We ran optB88-vdW on Y2Ga3Al3 (Pmmm) and found that its unit cell volume is 155.6 Å³ and its number of formula units Z is 1.

When V2Se (P4/nmm) is calculated with LDA, the unit cell volume (Z = 2) is 89.27 Å³.

When La2FeAlO6 (R-3) is calculated with PBEsol, the unit cell volume (hexagonal axes) is 323.8 Å³ and the number of atoms in the cell is 30.

When Pb2ThO4 (R-3m) is calculated with r2SCAN, the unit cell volume (hexagonal axes) is 403.0 Å³ and the number of atoms in the cell is 21.

When Li2TaNbO6 (Imm2) is calculated with HSE06, the unit cell volume (20 atoms) is 245.8 Å³.

We ran revTPSS on Ta3Re2 (I4/mmm) and found that its unit cell volume (Z = 2) is 162.4 Å³ and its volume per atom is 16.24 Å³.

We ran PBE on Sb (I41/amd) and found that its unit cell volume is 120.8 Å³ and its number of atoms in the cell is 4.

When Rb2TaBr4Cl2 (C2/m) is calculated with r2SCAN+rVV10, the unit cell volume is 546.3 Å³, the number of atoms in the cell is 18 and the volume per atom is 30.35 Å³.

When PbGe2SeTe2 (P3m1) is calculated with r2SCAN+rVV10, the unit cell volume (Z = 1) is 168.2 Å³.

We ran PET-MAD-S 1.6 (machine-learned potential) on Mg3Cd3Zn6Se8S4 (Cm) and found that its unit cell volume (Z = 2) is 1149 Å³ and its volume per atom is 23.95 Å³.

We ran r2SCAN on Y8Pt8O27 (P-4m2) and found that its unit cell volume is 528.9 Å³, its number of atoms in the cell is 43 and its volume per atom is 12.30 Å³.

When AuSn2 (I4/mcm) is calculated with MS1, the unit cell volume (Z = 4) is 277.3 Å³.

When Magnéli phase Ti9O17 is calculated with HSE06 (remark: doubtful: the cell isn't fully relaxed), the unit cell volume (Z = 2) is 541.8 Å³.

When SbSe2 (Pa-3) is calculated with rev-vdW-DF2, the unit cell volume is 324.1 Å³ and the number of atoms in the cell is 12.

When ScZr3N (Pmn21) is calculated with r2SCAN, the unit cell volume is 194.6 Å³ and the number of atoms in the cell is 10.

When TiMn3O6 (R3) is calculated with PET-OMat-S (machine-learned potential), the unit cell volume (hexagonal axes) is 330.7 Å³, the number of atoms in the cell is 30 and the volume per atom is 11.02 Å³.

We ran r2SCAN on ZnTlAs (P63/mmc) and found that its unit cell volume is 152.4 Å³, its number of formula units Z is 2 and its volume per atom is 25.40 Å³.

When C15 Laves phase CeIr2 is calculated with r2SCAN+D3, the unit cell volume is 430.3 Å³ and the number of formula units Z is 8.

We ran HSE06 on BaPd2Sn (R-3m) and found that its unit cell volume (hexagonal axes, 12 atoms) is 312.8 Å³.

We ran r2SCAN+rVV10 on CsRbF2 (P4/mmm) and found that its unit cell volume is 84.36 Å³ and its number of formula units Z is 1.

When ZrS2 (Pca21) is calculated with PBEsol, the unit cell volume (12 atoms) is 233.4 Å³.

When rhombohedral SrUO4 is calculated with PBEsol, the unit cell volume (hexagonal axes) is 242.8 Å³ and the number of formula units Z is 3.

We ran PET-OMAD-S (machine-learned potential) on NiSi (Pmmn) and found that its unit cell volume is 45.23 Å³, its number of formula units Z is 2 and its volume per atom is 11.31 Å³.

We ran r2SCAN on ThIrP (P3m1) and found that its unit cell volume (Z = 1) is 59.82 Å³ and its volume per atom is 19.94 Å³.